First-principles data

| formula | symmetry | method | result |
|---|---|---|---|
| LiSr₂RuN₄ | P2₁/m | r²SCAN shifted to the HSE06 gap | refractive index at long wavelengths 3.97; electronic permittivity 15.8; refractive index at 589 nm 2.28; birefringence at long wavelengths 1.186; birefringence at 589 nm 1.282; onset of direct absorption at 1 per μm 0.91 eV |
| Li4GeRuO6 | C2 | r²SCAN shifted to the HSE06 gap | refractive index at long wavelengths 2.21; electronic permittivity 4.89; refractive index at 589 nm 2.01; birefringence at long wavelengths 0.323; birefringence at 589 nm 0.073; onset of direct absorption at 1 per μm 1.78 eV |
| SrSc(PO₄)₂ | C2/m | r²SCAN shifted to the HSE06 gap | refractive index at long wavelengths 1.81; electronic permittivity 3.28; refractive index at 589 nm 2.01; birefringence at long wavelengths 0.433; birefringence at 589 nm 0.833; onset of direct absorption at 1 per μm 2.48 eV |
| Pr5Si3N9 | Cmce | r²SCAN shifted to the HSE06 gap | refractive index at long wavelengths 2.54; electronic permittivity 6.44; refractive index at 589 nm 2.68; birefringence at long wavelengths 0.081; birefringence at 589 nm 0.109; onset of direct absorption at 1 per μm 3.01 eV |
| KNi(SeO₄)₂ | P1̄ | r²SCAN+U shifted to the HSE06 gap | refractive index at long wavelengths 1.94; electronic permittivity 3.76; refractive index at 589 nm 2.15; birefringence at long wavelengths 0.284; birefringence at 589 nm 0.497; onset of direct absorption at 1 per μm 2.31 eV |
| Cs2Ag2PuSe4 | C2/m | r²SCAN+rVV10 shifted to the HSE06 gap | refractive index at long wavelengths 2.71; electronic permittivity 7.34; refractive index at 589 nm 2.46; birefringence at long wavelengths 0.563; birefringence at 589 nm 0.190; onset of direct absorption at 1 per μm 1.14 eV |
| Cs₃ZnCl₅ | I4/mcm | r²SCAN+rVV10 shifted to the HSE06 gap | refractive index at long wavelengths 1.66; electronic permittivity 2.74; refractive index at 589 nm 1.68; birefringence at long wavelengths 0.001; birefringence at 589 nm 0.001; Abbe number 49 |
| Na₂FeTeO₆ | R3 | r²SCAN+U shifted to the HSE06 gap | refractive index at long wavelengths 2.14; electronic permittivity 4.59; refractive index at 589 nm 2.02; birefringence at long wavelengths 0.449; birefringence at 589 nm 0.996; onset of direct absorption at 1 per μm 1.67 eV |
| AgIrI₄ | C2/m | r²SCAN+rVV10 shifted to the HSE06 gap | refractive index at long wavelengths 2.72; electronic permittivity 7.41; refractive index at 589 nm 3.37; birefringence at long wavelengths 0.078; birefringence at 589 nm 0.609; onset of direct absorption at 1 per μm 1.93 eV |
| SrSn₂GeBr₈ | P2/m | r²SCAN+rVV10 shifted to the HSE06 gap | refractive index at long wavelengths 2.25; electronic permittivity 5.05; refractive index at 589 nm 2.43; birefringence at long wavelengths 0.044; birefringence at 589 nm 0.100; onset of direct absorption at 1 per μm 2.95 eV |
| Cs6BrCl5 | C2/m | r²SCAN+rVV10 shifted to the HSE06 gap | refractive index at long wavelengths 1.59; electronic permittivity 2.52; refractive index at 589 nm 1.61; birefringence at long wavelengths 0.000; birefringence at 589 nm 0.000; Abbe number 46 |
| K₃Ni₂SbO₆ | C2/m | r²SCAN+U shifted to the HSE06 gap | refractive index at long wavelengths 1.87; electronic permittivity 3.48; refractive index at 589 nm 1.90; birefringence at long wavelengths 0.074; birefringence at 589 nm 0.083; Abbe number 37 |
| Rb₂KRhF₆ | I4/m | r²SCAN shifted to the HSE06 gap | refractive index at long wavelengths 1.51; electronic permittivity 2.27; refractive index at 589 nm 1.52; birefringence at long wavelengths 0.002; birefringence at 589 nm 0.002; Abbe number 69 |
| C₄H₆N₂O | C2/c | r²SCAN+rVV10 shifted to the HSE06 gap | refractive index at long wavelengths 1.67; electronic permittivity 2.80; refractive index at 589 nm 1.70; birefringence at long wavelengths 0.119; birefringence at 589 nm 0.129; Abbe number 39 |
| La₂MgHfO₆ | R3̄ | r²SCAN shifted to the HSE06 gap | refractive index at long wavelengths 2.01; electronic permittivity 4.05; refractive index at 589 nm 2.04; birefringence at long wavelengths 0.076; birefringence at 589 nm 0.079; Abbe number 45 |
| KZnAlF6 | Pnma | r²SCAN shifted to the HSE06 gap | refractive index at long wavelengths 1.41; electronic permittivity 1.97; refractive index at 589 nm 1.41; birefringence at long wavelengths 0.002; birefringence at 589 nm 0.002; Abbe number 120 |
| C₁₂H₈FeN₂ | P2₁/m | r²SCAN+rVV10 shifted to the HSE06 gap | refractive index at long wavelengths 1.83; electronic permittivity 3.35; refractive index at 589 nm 1.87; birefringence at long wavelengths 0.113; birefringence at 589 nm 0.138; Abbe number 30 |
| K3NpMo2O10 | P-1 | r²SCAN shifted to the HSE06 gap | refractive index at long wavelengths 1.77; electronic permittivity 3.15; refractive index at 589 nm 1.80; birefringence at long wavelengths 0.074; birefringence at 589 nm 0.073; Abbe number 39 |
| CdGa₂Te₂Se₂ | C2 | r²SCAN+rVV10 shifted to the HSE06 gap | refractive index at long wavelengths 2.76; electronic permittivity 7.64; refractive index at 589 nm 3.14; birefringence at long wavelengths 0.061; birefringence at 589 nm 0.121; onset of direct absorption at 1 per μm 2.16 eV |
| BaAg₂SnSe₂S₂ | C2 | r²SCAN+rVV10 shifted to the HSE06 gap | refractive index at long wavelengths 2.56; electronic permittivity 6.54; refractive index at 589 nm 2.82; birefringence at long wavelengths 0.186; birefringence at 589 nm 0.280; onset of direct absorption at 1 per μm 2.36 eV |
| MgAl₂TeSe₃ | P1 | r²SCAN+rVV10 shifted to the HSE06 gap | refractive index at long wavelengths 2.35; electronic permittivity 5.50; refractive index at 589 nm 2.47; birefringence at long wavelengths 0.024; birefringence at 589 nm 0.034; Abbe number 15 |
| Ra₂PbO₄ | I4/mmm | r²SCAN shifted to the HSE06 gap | refractive index at long wavelengths 2.13; electronic permittivity 4.52; refractive index at 589 nm 2.23; birefringence at long wavelengths 0.084; birefringence at 589 nm 0.113; onset of direct absorption at 1 per μm 2.83 eV |
| YInSeS | P6̄m2 | r²SCAN+rVV10 shifted to the HSE06 gap | refractive index at long wavelengths 2.83; electronic permittivity 8.02; refractive index at 589 nm 3.19; birefringence at long wavelengths 0.135; birefringence at 589 nm 0.169; onset of direct absorption at 1 per μm 2.49 eV |
| Ba2AlSbSe5 | Cmc21 | r²SCAN+rVV10 shifted to the HSE06 gap | refractive index at long wavelengths 2.71; electronic permittivity 7.36; refractive index at 589 nm 3.08; birefringence at long wavelengths 0.173; birefringence at 589 nm 0.281; onset of direct absorption at 1 per μm 2.30 eV |